- Rb₂La₂PaSe₆ (C2/m, monoclinic): r2SCAN+rVV10 unit cell volume (22 atoms) 784.7 Å³, volume per atom 35.67 Å³
- SrPdIn₂Si (I4mm, tetragonal): r2SCAN cell volume V (Z = 2) 230.1 Å³
- NaGdI₄ (P2/c, monoclinic): r2SCAN unit cell volume 503.0 Å³, number of formula units Z 2
- V₃S₂ (I4/mmm, tetragonal): rVV10 cell volume V (Z = 2) 152.3 Å³
- CsRbMnI6 (F-43m): PET-OMat-S (machine-learned potential) volume of the conventional unit cell 1553 Å³, number of atoms in the cell 36, volume per atom 43.13 Å³
- Rb3ScF6 (Fm-3m): HSE06 volume of the unit cell 811.2 Å³, number of formula units Z 4
- SnO (Pmn2₁, orthorhombic): rVV10 cell volume V (Z = 2) 78.37 Å³
- In₄PAs₃ (Amm2, orthorhombic): LDA unit cell volume (16 atoms) 431.1 Å³
- SrPbBr2Cl2 (P-4m2): PET-OMAD-S (machine-learned potential) unit cell volume (6 atoms) 180.2 Å³
- HgZnSeTe (P2, monoclinic): PBEsol unit cell volume 301.5 Å³, number of atoms in the cell 12, volume per atom 25.12 Å³
- PdCl2 (R-3m): r2SCAN+rVV10 cell volume V (hexagonal axes, 9 atoms) 196.2 Å³
- RbLuHfO₄ (Pmc2₁, orthorhombic): HSEsol volume of the unit cell 391.4 Å³, number of atoms in the cell 28, volume per atom 13.98 Å³
- LaGa₂ (P6/mmm, hexagonal): revPBE+D3(BJ) unit cell volume 69.29 Å³, number of formula units Z 1, volume per atom 23.10 Å³
- hexagonal perovskite Ba₅Ta₄O₁₅: vdW-DF-cx unit cell volume (Z = 1) 339.8 Å³
- KCd₂Zn₂As₃ (R3̄m, rhombohedral): PBEsol conventional cell volume (hexagonal axes) 574.4 Å³, number of formula units Z 3
- Pr₂SiP (Cmcm, orthorhombic): r2SCAN volume of the unit cell 416.8 Å³, number of formula units Z 4, volume per atom 26.05 Å³
- Ti₃FePd₁₂ (P4/mmm, tetragonal): r2SCAN cell volume V (16 atoms) 234.9 Å³
- Ba₂PdMoTe₄ (P4₂/mcm, tetragonal): r2SCAN volume of the unit cell 527.7 Å³, number of atoms in the cell 16
- ZrMoCN (P6̄, hexagonal): BEEF-vdW unit cell volume 147.8 Å³, number of formula units Z 3, volume per atom 12.31 Å³
- Cd2TeSe (P-4m2): r2SCAN+rVV10 conventional cell volume 125.6 Å³, number of formula units Z 1
- HfPd₂Au₃ (C2/m, monoclinic): r2SCAN unit cell volume 202.0 Å³, number of atoms in the cell 12
- TiPt3 (Pmmn): SOGGA conventional cell volume 117.4 Å³, number of formula units Z 2
- CmBO₃ (P2₁2₁2₁, orthorhombic): r2SCAN+rVV10 cell volume (20 atoms) 217.4 Å³
- CsAl₅S₈ (C2/m, monoclinic): PBEsol unit-cell volume (28 atoms) 532.2 Å³